Calculated properties

At the DFT (r2SCAN) level, Au8Ga3Sn2 in #12 shows a unit cell volume (26 atoms) of 536.8 Å³ and a volume per atom of 20.64 Å³.
At the DFT (LDA) level, W in Im-3m shows a volume of the conventional unit cell (2 atoms) of 30.71 Å³.
At the EAM (force field) level, Ag3Al in #166 shows a unit-cell volume (hexagonal axes) of 404.2 Å³, a number of atoms in the cell of 24 and a volume per atom of 16.84 Å³.
At the DFT-PBE level, PtWO4 in P2/c shows a unit-cell volume of 145.5 Å³, a number of atoms in the cell of 12 and a volume per atom of 12.13 Å³.
At the DFT (r2SCAN) level, Ag3Ga in #221 shows a conventional cell volume (Z = 1) of 67.68 Å³.
At the DFT (r2SCAN) level, Cs2Ag2TiS4 in #132 shows a cell volume of 506.3 Å³, a number of formula units Z of 2 and a volume per atom of 28.13 Å³.
According to DFT-PBEsol, Sc3Cd2In in #123 has a volume of the conventional unit cell (6 atoms) of 128.0 Å³.
According to r2SCAN+D3(BJ), cubic perovskite caesium cadmium fluoride has a volume of the unit cell of 89.47 Å³, a number of atoms in the cell of 5 and a volume per atom of 17.89 Å³.
At the DFT-PBEsol level, In2SnGeGa2Te6 in #38 shows a cell volume of 660.0 Å³, a number of atoms in the cell of 24 and a volume per atom of 27.50 Å³.
According to PET-MAD-S 1.6 (machine-learned potential), Cs2KRbS6 in #8 has a unit cell volume of 633.1 Å³ and a number of formula units Z of 2.
At the DFT-PBEsol level, SrCaFeGeO6 in #131 shows a volume of the unit cell (Z = 2) of 216.7 Å³.
At the DFT-PBEsol level, Ta3Ir2PdGaAl2 in #38 shows a volume of the conventional unit cell (18 atoms) of 277.3 Å³ and a volume per atom of 15.41 Å³.
According to HSE06+D3(BJ), C5H4N2O3S2 in #2 has a unit-cell volume (32 atoms) of 351.6 Å³ and a volume per atom of 10.99 Å³.
According to DFT-PBEsol, SrCaTi2O6 in Fm-3m has a cell volume of 465.3 Å³, a number of atoms in the cell of 40 and a volume per atom of 11.63 Å³.
At the rigid-ion Morse (force field) level, ZrO2 in P42/nmc (remark: doubtful) shows a unit cell volume of 66.03 Å³, a number of atoms in the cell of 6 and a volume per atom of 11.00 Å³.
According to DFT (r2SCAN), Sr4PdIn in #15 has a cell volume V of 925.0 Å³, a number of atoms in the cell of 24 and a volume per atom of 38.54 Å³.
According to r2SCAN+rVV10, Y4Ta16Bi4Sb5O4 in #65 has a volume of the unit cell (66 atoms) of 1298 Å³ and a volume per atom of 19.66 Å³.
At the DFT (r2SCAN) level, Li2LaMg in #225 shows a unit cell volume of 405.0 Å³ and a number of formula units Z of 4.
At the DFT (r2SCAN) level, ScZrF7 in Cmmm shows a cell volume of 501.5 Å³ and a number of formula units Z of 4.
According to DFT (r2SCAN), NbW2C3 in P63/mmc has a unit-cell volume (12 atoms) of 148.8 Å³.
According to r2SCAN+D3(BJ), In2Al5GaTe4S4 in #8 has a cell volume V of 863.4 Å³, a number of formula units Z of 2 and a volume per atom of 26.98 Å³.
According to DFT (r2SCAN), TaNi6Ga in #123 has a cell volume (8 atoms) of 92.06 Å³.
According to DFT (LDA), TiWSi4 in #22 has a cell volume V (24 atoms) of 320.7 Å³ and a volume per atom of 13.36 Å³.
At the DFT-PBEsol level, Fe2Co3Au3 in #99 shows a cell volume of 106.0 Å³ and a number of formula units Z of 1.
According to OFR2, BaMgZn2Ga2 in #164 has a volume of the conventional unit cell (6 atoms) of 128.4 Å³.
At the hybrid DFT (HSE06) level, HfAu2 in #139 shows a unit cell volume (Z = 2) of 110.3 Å³ and a volume per atom of 18.39 Å³.
According to r2SCANh, IrGe in #62 has a unit cell volume (Z = 4) of 123.5 Å³.
At the DFT (r2SCAN) level, double perovskite Gd2ZnTiO6 shows a unit cell volume (Z = 2) of 232.8 Å³.
At the r2SCAN+rVV10 level, NiRh2Sb3 in #194 shows a unit cell volume of 219.5 Å³ and a number of formula units Z of 2.
According to PET-OMat-S (machine-learned potential), CdNi2O4 in #227 has a unit cell volume of 648.5 Å³ and a number of formula units Z of 8.
At the PET-OMAD-S (machine-learned potential) level, Pd5AuAgIn5 in #8 shows a volume of the conventional unit cell of 479.8 Å³ and a number of atoms in the cell of 24.
At the r2SCAN+rVV10 level, Mg4Si2O7(NH2)(OH) in #8 shows a unit-cell volume of 461.2 Å³ and a number of atoms in the cell of 36.